First-principles data

| formula | space group | system | functional | result | expt. |
|---|---|---|---|---|---|
| CdS | P63/mmc | - | r2SCAN+D4 | shear modulus of elasticity 18 GPa; Young's modulus 49 GPa | CdS (hexagonal, P63mc): shear modulus 15 GPa (polycrystal, 293 K), Young's modulus 42 GPa (293 K, polycrystal average from single-crystal data) |
| α-BeCl2 | - | - | r2SCAN+rVV10 | C44 7.5 GPa; C55 4.4 GPa; C66 9.6 GPa | - |
| V6CoIr5 | C2/m | - | DFT (r2SCAN) | ρ × λ (worst axis) 42.5 ×10⁻¹⁶ Ω m²; spin polarisation of the current 0.0 % | - |
| MgTiN2 | Pnma | - | DFT (r2SCAN) | mean phonon frequency ⟨ω⟩ for Mg atoms 341 cm⁻¹; mean phonon frequency ⟨ω⟩ for Ti atoms 314 cm⁻¹; mean phonon frequency ⟨ω⟩ for N atoms 527 cm⁻¹ | - |
| CaF2 | P42/mnm | - | B3PW91 | calculated E_g 9.30 eV | CaF2 (Fm-3m): band gap 12.0 eV (298 K) |
| Nb2MoSn | P42/mmc | - | PBEsol with spin–orbit coupling | total e–ph coupling constant 0.43; proportion of the total e-ph coupling strength λ carried by the three lowest-lying branches 15 %; superconducting transition temperature 0.63 K; anisotropic T_c 0.74 K; superconducting transition temperature from the McMillan formula 0.72 K; Tc (Allen-Dynes) 0.73 K | - |
| Mg6Sn2Ge | Immm | - | DFT (r2SCAN) | calculated E_g 0.32 eV | - |
| R-Nb2O5 (001) surface | - | top layer O, then Nb | DFT (r2SCAN) | vertical relaxation of surface oxygen (negative towards the centre of the slab) 0.13 Å | - |
| LiBa4Ga5Se12 | P-421c | - | DFT (PBEsol) | formation energy per atom -1.22 eV atom⁻¹ | - |
| AuAsS | Cm | - | r2SCAN+D3(BJ) | density 8.247 g/cm3; mean distance to the closest neighbouring atom 2.330 Å; a 8.178 Å; unit-cell parameter b 5.590 Å; c lattice constant 5.751 Å; lattice parameter β (conventional cell) 111.4 deg | - |
| CaZrP2 | R-3m | - | DFT (r2SCAN) | imaginary dielectric function ε_2 (interband only) at 3 eV 5.7; imaginary dielectric function ε_2 (interband only) at 5 eV 9.7 | - |
| HfNiPtIn | F-43m | - | DFT (r2SCAN) | n(Hf 5d) per atom summed over filled states 3.0; Hf 5d-band center vs. E_F (occupied states) -3.21 eV; n(Ni 3d) per atom summed over filled states 8.9; Ni 3d-band center vs. E_F (occupied states) -1.75 eV; n(Pt 5d) per atom summed over filled states 8.9; Pt 5d-band center vs. E_F (occupied states) -4.18 eV | - |